{"compound": "BaTe3", "space_group": "P-421m", "method": "a photovoltaic cell's simulation (drift-diffusion, with HSE06's gap and AMSET on r2SCAN's bands)", "solar cell efficiency [%]": 12.4, "fill factor under solar illumination [%]": 76, "short-circuit photocurrent normalised to incident solar power [mA/W]": 240, "open-circuit voltage (V_OC) in sunlight [V]": 0.68}
{"compound": "orthorhombic Cu2GeTe2Se", "space_group": "Cmc21", "method": "r2SCAN+rVV10", "plasma energy ħω_p [eV]": 0.35, "RMS Fermi velocity [×10⁵ m/s]": 1.66, "ρλ [×10⁻¹⁶ Ω m²]": 744, "minimum plasma frequency [eV]": 0.32, "maximum plasma energy ħω_p [eV]": 0.37, "ρ × λ (best axis) [×10⁻¹⁶ Ω m²]": 627}
{"compound": "TlPbPuBr6", "space_group": "P-31c", "method": "r2SCAN+U", "depth of the opposite-spin VBM below the overall VBM [eV]": 0.39, "spin splitting between the conduction band edges [eV]": 1.65}
{"compound": "tetragonal AuInSe2", "space_group": "I-42m", "method": "r2SCAN and r2SCAN+rVV10", "ε_s": 10.3}
{"compound": "cubic TiMnIrGe(110) surface", "space_group": "F-43m", "system": "8.4-Å-thick slab", "method": "GGA-PBEsol", "E_vac − E_F [eV]": 4.45}
{"compound": "rhombohedral Rb2Pt(IO3)6", "space_group": "R-3", "method": "r²SCAN", "ΔE_hull [meV atom⁻¹]": 0.0, "E_coh per atom [eV per atom]": 3.03, "ρ_calc [g cm⁻³]": 5.42, "formation energy with SOC [eV per atom]": -0.584}
{"compound": "La3(TeO6)(BO3)", "space_group": "P63", "system": "at 300 K", "method": "r²SCAN", "phononic part of the thermal conductivity [W/m·K]": 2.6, "lattice thermal conductivity κ_pure of isotopically pure material [W/m·K]": 2.7, "lattice thermal conductivity at a grain size of 100 nm [W/m·K]": 1.9, "thermal diffusivity due to phonons [mm²/s]": 1.2, "C_V [MJ/(m³ K)]": 2.19, "heat-capacity-weighted relative anharmonic linewidth (% of phonon frequency)": 2.0}
{"compound": "rhombohedral ordered InTe0.5Se0.5", "space_group": "R3m", "method": "r²SCAN", "density of states within about 0.4 eV of the Fermi energy [states/eV per atom]": 0.225}